DFT results

Compound & Space group & Theory & Remark & Result \\
\hline
AlSb & F-43m & PET-MAD-S 1.6+D3(BJ) (machine-learned potential) & - & unit cell volume 232.8 Å³; number of atoms in the cell 8 \\
Hf$_2$ZrSiO$_8$ & #115 & PBEsol & - & unit cell volume (12 atoms) 125.3 Å³; volume per atom 10.44 Å³ \\
InGaAlP$_3$ & #156 & PET-OMAD-S+D3(BJ) (machine-learned potential) & - & unit cell volume (6 atoms) 128.1 Å³ \\
MgZrGe & #62 & r2SCAN & - & unit cell volume 227.4 Å³; number of formula units Z 4 \\
NbSnS4 & Cmmm & PBEsol & - & unit cell volume 260.0 Å³; number of formula units Z 2 \\
OsTcO$_6$ & #123 & PBEsol & - & unit cell volume (Z = 1) 103.8 Å³ \\
Cd$_3$Ga$_2$Te$_6$ & #5 & r2SCAN+rVV10 & - & unit cell volume (22 atoms) 722.0 Å³ \\
MgPt$_3$N$_3$F$_3$ & #6 & PBE & - & unit cell volume (Z = 1) 139.5 Å³; volume per atom 13.95 Å³ \\
SrNi$_2$In$_2$ & #12 & r2SCAN & - & unit cell volume 213.6 Å³; number of atoms in the cell 10 \\
GdPt$_2$Ga$_5$ & #71 & r2SCAN & - & unit cell volume (16 atoms) 287.0 Å³ \\
ordered Sn$_{0.75}$Si$_{0.25}$ & #122 & SevenNet-l3i5 (machine-learned potential) & - & unit cell volume 404.9 Å³; number of atoms in the cell 16 \\
In2Ga3As2Sb3 & R3m & GAM & - & unit cell volume (hexagonal axes) 944.9 Å³; number of atoms in the cell 30; volume per atom 31.50 Å³ \\
Co$_3$Sc$_2$Si$_3$O$_{12}$ & #230 & r2SCAN+U & - & unit cell volume 1661 Å³; number of atoms in the cell 160 \\
Y$_3$Pd$_4$Ga$_2$ & #12 & r2SCAN & - & unit cell volume (18 atoms) 358.7 Å³ \\
cubic zirconium oxide sulfide & - & r2SCAN & - & unit cell volume 187.4 Å³; number of formula units Z 4 \\
NbVCu$_8$ & #65 & HSE06 & - & unit cell volume (20 atoms) 253.3 Å³ \\
Nb$_4$CN$_3$ & #38 & PBEsol & - & unit cell volume (16 atoms) 172.6 Å³ \\
Ga$_4$In$_4$P$_5$As$_3$ & #25 & PET-OMat-S (machine-learned potential) & - & unit cell volume 394.9 Å³; number of formula units Z 1 \\
hafnium germanate & #65 & vdW-DF-cx & - & unit cell volume 131.7 Å³; number of atoms in the cell 12 \\
Hf2Zr2C3N & R-3m & PET-MAD-S 1.6 (machine-learned potential) & - & unit cell volume (hexagonal axes, 24 atoms) 303.4 Å³ \\
Lu$_3$MnFeSb$_3$O$_{14}$ & #166 & PBEsol & not the ground state & unit cell volume (hexagonal axes) 794.6 Å³; number of atoms in the cell 66 \\
ScNb5 & Cmmm & r2SCAN & - & unit cell volume 224.8 Å³; number of formula units Z 2; volume per atom 18.73 Å³ \\
dihafnium silicide & #140 & PET-OMat-S (machine-learned potential) & - & unit cell volume (12 atoms) 224.5 Å³ \\
Be$_3$ZnSTeSe$_2$ & #8 & RPBE & - & unit cell volume (16 atoms) 320.7 Å³ \\